Formula & Space group & Theory & Remark & Result \\
\hline
AlCu & C2/m & EAM (force field) & - & unit cell volume 210.7 Å³; number of formula units Z 8 \\
Sn2HfTiO6 & Amm2 & DFT-PBEsol & - & unit cell volume 265.9 Å³; number of atoms in the cell 20 \\
RuYF6 & R-3m & SevenNet-0 (machine-learned potential) & - & unit cell volume (hexagonal axes, Z = 3) 285.4 Å³; volume per atom 11.89 Å³ \\
CuAgAl2Te4 & Aem2 & DFT-PBEsol & - & unit cell volume (Z = 4) 912.2 Å³ \\
Al2SnAs2 & Pmn21 & r²SCAN+rVV10 & - & unit cell volume 496.8 Å³; number of formula units Z 4; volume per atom 24.84 Å³ \\
BaSm2ZnO5 & Pnma & r²SCAN+rVV10 & - & unit cell volume 519.5 Å³; number of formula units Z 4 \\
CsInZrF6 & C2 & DFT (r2SCAN) & doubtful: it relaxed to a cell whose proportions differ from the given one's by over 8% & unit cell volume 419.0 Å³; number of atoms in the cell 18; volume per atom 23.28 Å³ \\
YRe3B4 & P63/m & DFT-PBE & - & unit cell volume (16 atoms) 181.3 Å³; volume per atom 11.33 Å³ \\
cadmium silicon phosphide & Pna21 & HSEsol & - & unit cell volume 333.1 Å³; number of atoms in the cell 16 \\
Sr2SI2 & C2/m & rev-vdW-DF2 & - & unit cell volume (10 atoms) 367.1 Å³ \\
BaTa5Ni3 & Cmme & DFT (r2SCAN) & - & unit cell volume 793.8 Å³; number of formula units Z 4; volume per atom 22.05 Å³ \\
chalcopyrite CdSiSb2 & - & WC & - & unit cell volume 474.2 Å³; number of atoms in the cell 16; volume per atom 29.64 Å³ \\